According to MACE-MPA-0 (machine-learned potential), orthorhombic Ag2 Cu3 Sr1 (Imm2) has a volume of the conventional unit cell of 228.0 Å³ and a number of formula units Z of 2.
According to vdW-DF2, trigonal Cu1 In1 S2 (P3m1) has a volume of the unit cell (4 atoms) of 96.15 Å³.
At the r2SCAN meta-GGA level, triclinic C8 Lu6 Nb3 (P1) shows a cell volume V (Z = 1) of 243.1 Å³.
According to PET-MAD-S 1.6 (machine-learned potential), tetragonal C3 Ge1 (P-4m2) has a unit cell volume (4 atoms) of 34.27 Å³.
According to r2SCAN meta-GGA, pyrochlore La$_{2}$Ti$_{2}$O$_{7}$ has a volume of the unit cell of 1135 Å³ and a number of formula units Z of 8.
According to PET-OMat-S (machine-learned potential), cubic Co1 Cu4 In1 (F-43m) (remark: not the ground state) has a cell volume V of 323.4 Å³ and a number of atoms in the cell of 24.
According to r2SCAN+rVV10, trigonal As2 Ca1 Cd2 (P-3m1) has a volume of the conventional unit cell of 119.1 Å³ and a number of formula units Z of 1.
At the SCAN level, hexagonal C1 Nb2 Si1 (P6$_{3}$/mmc) shows a volume of the unit cell of 110.4 Å³ and a number of atoms in the cell of 8.